Computed values

Q: What does r2SCAN+U give for MgV2O2F6 (No. 1)?
A: The m_e* is 3.60 m_0.

Task: estimate the r2SCAN+U result for LiCrGe2O6 (C2/c).
Answer: hydrostatic pressure coefficient of the energy gap 31.9 meV/GPa, theoretical derivative of the band gap with respect to ln V -3.70 eV, theoretical hydrostatic deformation potential of the lowest direct gap (dE/d ln V) -3.35 eV, slope of ln(magnetic moment) vs. ln(volume) 0.09 and bulk modulus 116 GPa